According to r2SCAN, CdHgTl2F6 (C2/m) has a unit cell volume of 348.2 Å³ and a number of formula units Z of 2.

According to SCAN, InBN2 (P3m1) has a unit cell volume (4 atoms) of 41.70 Å³ and a volume per atom of 10.42 Å³.